Simulation summary

[r²SCAN shifted to the HSE06 gap] InAlTeO6 (P-31c): static refractive index n(0) = 1.88, high-frequency dielectric constant ε∞ = 3.54, real part of the complex refractive index at 589 nm = 1.91, static electronic birefringence = 0.051, birefringence value (Δn) at λ = 589 nm = 0.051, Abbe coefficient = 42
[r²SCAN shifted to the HSE06 gap] Sr10O(PO4)6 (P3): static refractive index n(0) = 1.66, high-frequency dielectric constant ε∞ = 2.75, real part of the complex refractive index at 589 nm = 1.67, static electronic birefringence = 0.005, birefringence value (Δn) at λ = 589 nm = 0.008, Abbe coefficient = 59
[r²SCAN+rVV10 shifted to the HSE06 gap] C7H16AgB11N4 (P-1, no. 2): static refractive index n(0) = 1.74, high-frequency dielectric constant ε∞ = 3.01, real part of the complex refractive index at 589 nm = 1.76, static electronic birefringence = 0.058, birefringence value (Δn) at λ = 589 nm = 0.062, Abbe coefficient = 46
[r²SCAN shifted to the HSE06 gap] AgBC4N4 (silver tetracyanoborate) (P-43m, no. 215): static refractive index n(0) = 1.59, high-frequency dielectric constant ε∞ = 2.52, real part of the complex refractive index at 589 nm = 1.61, Abbe coefficient = 37, direct optical absorption onset E_onset at 1 μm⁻¹ = 6.09 eV, theoretical offset of the absorption onset above the band gap = 0.10 eV
[r²SCAN shifted to the HSE06 gap] NaGd(NH2)4 (C2/c): static refractive index n(0) = 1.69, high-frequency dielectric constant ε∞ = 2.87, real part of the complex refractive index at 589 nm = 1.72, static electronic birefringence = 0.037, birefringence value (Δn) at λ = 589 nm = 0.045, Abbe coefficient = 33
[r²SCAN shifted to the HSE06 gap] NaLiBaGeS4 (I-4, no. 82): static refractive index n(0) = 2.10, high-frequency dielectric constant ε∞ = 4.43, real part of the complex refractive index at 589 nm = 2.18, static electronic birefringence = 0.007, birefringence value (Δn) at λ = 589 nm = 0.008, Abbe coefficient = 20
[r²SCAN+rVV10 shifted to the HSE06 gap] Rb2Na3Br5 (C2/m): static refractive index n(0) = 1.64, high-frequency dielectric constant ε∞ = 2.70, real part of the complex refractive index at 589 nm = 1.67, static electronic birefringence = 0.006, birefringence value (Δn) at λ = 589 nm = 0.006, Abbe coefficient = 37
[r²SCAN shifted to the HSE06 gap] Hf2Pt2AlSb (I-42d, no. 122): static refractive index n(0) = 3.83, high-frequency dielectric constant ε∞ = 14.7, real part of the complex refractive index at 589 nm = 4.94, static electronic birefringence = 0.022, birefringence value (Δn) at λ = 589 nm = 0.011, direct optical absorption onset E_onset at 1 μm⁻¹ = 1.68 eV